DFT results

| Compound | Space group | Case | Functional | Remark | Result | measured |
|---|---|---|---|---|---|---|
| P6̄m2 WC (101̄0) deposited on R3̄m CuAlO₂ (011̄2) | - | - | r2SCAN+rVV10 | this method failed a lab check: work of separation | work of separation 1.86 J/m² | - |
| InC4O2F2 | P-1 | - | PBEsol | doubtful | hole mass (harmonic mean over directions) 1.067 m_e | - |
| orthorhombic Cu(O₂)F | C222₁ | temp. 300 K | r2SCAN+rVV10 | - | cubic forces at classical thermal displacements percent of harmonic 16; four phonon percent of heat carrying phonons scattering 10; tunnelling percent of conductivity 3 | - |
| monoclinic BaSi₂O₅ | C2/c | Cr replacing Si, 8f site at (0.07, 0.11, 0.77), most favorable growth conditions for the defect | r2SCAN with HSE06 band edges | - | formation energy with Fermi level at valence band top (charge +2) -1.75 eV; formation energy with Fermi level at valence band top (charge +1) -0.97 eV; formation energy with Fermi level at valence band top (charge 0) 1.13 eV; formation energy with Fermi level at valence band top (charge -1) 5.50 eV; formation energy with Fermi level at valence band top (charge -2) 11.43 eV; formation energy with Fermi level at valence band top (charge -3) 18.36 eV | - |
| monoclinic Ag₈Sn₃ | C2/m | - | r2SCAN | - | permittivity at 633 nm (ε1) -16; permittivity at 633 nm (ε2) 17 | - |
| monoclinic Mn₅Si | C2/m | - | r2SCAN | - | elastic constant (C46) 14.0 GPa | - |
| tetragonal BeGa₂SiN₄ | I4̄ | - | r2SCAN | - | volume 9.7 Å³/atom | - |
| IrCu2Ni | I4/mmm | - | r2SCAN | - | magnetic moment 0.34 μB/atom | - |
| Ti2Ni2Ga | Immm | - | r2SCAN | - | electrons per atom (filled shells, Ga 4p) 2.8; band centre from the Fermi level (filled shells, Ga 4p) -3.34 eV | - |
| monoclinic CrVSe₄ | P2/m | - | HSE06 | - | theoretical band gap 0.00 eV | - |
| TaFe3 | I-42d | - | r2SCAN | - | formation energy -0.06 eV/atom | - |
| reidite (ZrSiO₄) | - | (101) face, O termination above Si, O, O and ZrO, from the bulk band edges | r2SCAN | - | surface ionization energy 8.35 eV | - |
| Be on top of diamond (111) | - | - | r2SCAN | - | interface energy 3.15 J/m² | - |
| cubic Lu₂O₃ | Ia3̄ | temp. 600 K | r2SCAN | - | cubic forces at classical thermal displacements percent of harmonic 20; four phonon percent of heat carrying phonons scattering 5; tunnelling percent of conductivity 16 | - |
| Rb3TlPu2O9 | P-3m1 | - | r2SCAN+U | - | magnetic moment 0.00 μB/atom | - |
| tetragonal Ti₃Ru₄Zn | P4/mmm | - | r2SCAN | - | elastic constant (C11) 406 GPa; elastic constant (C12) 136 GPa; elastic constant (C13) 136 GPa; elastic constant (C33) 366 GPa; elastic constant (C44) 85.2 GPa; elastic constant (C66) 105 GPa | - |
| P6₃/mmc GaS (0001) deposited on Pnma Cd₂GeAs₄ (100) | - | - | r2SCAN+rVV10 | - | work of separation 0.30 J/m²; shortest distance across 3.34 Å; interface dipole -0.21 eV | - |
| orthorhombic ordered CaSn₀.₅Ge₀.₅Te₂ | Cmmm | - | r2SCAN+rVV10 | - | volume 30.6 Å³/atom | - |
| Ba3AsN | P63/mmc | holes | HSE06 + spin-orbit coupling | - | highest power factor over relaxation time (with a coefficient of at least 100 microvolt per K, 300 K) 2.5 ×10¹⁰ W/(m K² s); highest power factor over relaxation time (with a coefficient of at least 100 microvolt per K, 600 K) 11 ×10¹⁰ W/(m K² s) | - |
| hexagonal Mg₃IrCu₂In₃ | P6̄2m | - | r2SCAN | - | colour CIELAB (L*) 86; colour CIELAB (a*) 0.00; colour CIELAB (b*) 4; colour CIELAB (C*) 4 | - |
| antiperovskite La3InN | Pm-3m | - | r2SCAN+rVV10 | - | density 6.76 g/cm³; energy above competing phases -75 meV/atom; cohesive energy 5.09 eV/atom; states at Fermi level 0.44 per eV per atom | density 6.821 g/cm³ (cubic, calculated from X-ray lattice parameter) |
| K2AgSrCl5 | Cmc21 | - | r2SCAN+rVV10 shifted to the HSE06 gap | - | refractive index at long wavelengths 1.68; electronic permittivity 2.82; refractive index at 589 nm 1.70; birefringence at long wavelengths 0.013; birefringence at 589 nm 0.015; Abbe number 43 | - |
| monoclinic RuPdSb₆ | C2/m | - | r2SCAN+rVV10 | - | states at the Fermi level per eV per atom of its element (Ru 4d) 0.014; states at the Fermi level per eV per atom of its element (Pd 4d) 0.017; states at the Fermi level per eV per atom of its element (Sb 5s) 0.003; states at the Fermi level per eV per atom of its element (Sb 5p) 0.009 | - |
| WMo2Se2S4 | P3m1 | holes | HSE06 + spin-orbit coupling | - | Seebeck coefficient at 900 K (doping 1e+18 per cm³) 592 μV/K; Seebeck coefficient at 900 K (doping 1e+19 per cm³) 454 μV/K; Seebeck coefficient at 900 K (doping 1e+20 per cm³) 262 μV/K; Seebeck coefficient at 900 K (doping 1e+21 per cm³) 112 μV/K | - |